1. Ga2Se2Te in I4_1md, biaxial ε∥ = -4.5%, (110) plane: PET-MAD-S 1.6 (machine-learned potential) (remark: without LO-TO splitting) highest zone-center phonon 294 cm-1